Calculated properties

Calculations on marcasite-type iron diselenide [Pnnm, No. 58] (temperature: 600, doping: 21) with r²SCAN yield a two-signed Seebeck coefficient at 600 K of 0 uV/K.
With r²SCAN, we obtain for Hg2O [P21/m] (temperature: 600, doping: 20) a two-signed Seebeck coefficient at 600 K of 145 uV/K.